First-principles data

crystal & space group & functional & result \\
\hline
Gd₅La₃O₁₂ & I2₁2₁2₁, #24 & r2SCAN & C11 189 GPa; C12 105 GPa; C13 106 GPa; C22 187 GPa; C23 106 GPa; C33 190 GPa \\
WO₅P & Pna2₁, #33 & r2SCAN+U & magnetic moment 0.14 Bohr magnetons per atom \\
W₄Zn₃MgO₁₆ & P2, #3 & r2SCAN & conduction-band Fröhlich electron–phonon coupling constant 2.86; electron-polaron binding energy E_b 205 meV; effective mass of the electron polaron 3.0 mₑ; hole Fröhlich coupling constant 4.65; stabilisation energy of the hole polaron 336 meV; average longitudinal optical (LO) phonon energy 69 meV \\
Cd₃Sn₂S₂Se₃ & R3m, #160 & r2SCAN & DOS within ~0.2 eV of E_F 0.041 states/eV per atom \\
Sc2AuS & Cmcm & r2SCAN & cell volume per atom 19.2 Å³ per atom \\
WPt4Ni3 & I4/mmm & PET-OMat-S (machine-learned potential) & K_0 230 GPa \\
Zn₄Ag₂Pd₂Ba₃ & P3̄m1, #164 & r2SCAN & average Ba Bader charge 1.23 e; average Pd Bader charge -1.09 e; average Ag Bader charge -0.63 e; average Zn Bader charge -0.07 e \\
CuIrZr & Cmcm, #63 & r2SCAN & electronic density of states N(E_F) with SO coupling 0.59 per eV per atom; cohesive energy per atom with spin-orbit coupling (SOC) 5.93 eV per atom \\